Simulation summary

Crystal, Symmetry, Case, Method, Result
Sr2ZnZrS5, Cmc21, conduction-band electrons, HSE06+SOC, absolute Seebeck coefficient S(T = 600 K) at doping level N = 1e+18 cm⁻³ -578 μV K⁻¹; absolute Seebeck coefficient S(T = 600 K) at doping level N = 1e+19 cm⁻³ -381 μV K⁻¹; absolute Seebeck coefficient S(T = 600 K) at doping level N = 1e+20 cm⁻³ -187 μV K⁻¹; absolute Seebeck coefficient S(T = 600 K) at doping level N = 1e+21 cm⁻³ -38 μV K⁻¹
CsSeF6, R-3m, -, r2SCAN shifted to the HSE06 gap, long-wavelength index of refraction 1.55; ε_∞ 2.41; n at 589 nm 1.42; zero-frequency electronic birefringence Δn(0) 0.009; double refraction for 589 nm light 0.025; direct-transition absorption onset at α = 1 × 10⁴ cm⁻¹ 1.85 eV
Ba2CuWO6, I4/mmm, at 600 K, r2SCAN, frequency at 50% cumulative lattice thermal conductivity for 100 nm grains 85 cm-1; frequency at 90% cumulative lattice thermal conductivity for 100 nm grains 351 cm-1
Hg2SnS, P21/m, -, r2SCAN+rVV10, reflectance at 450 nm 51 %; reflectance at 550 nm 50 %; reflectance at 633 nm 53 %; reflectance at 650 nm 53 %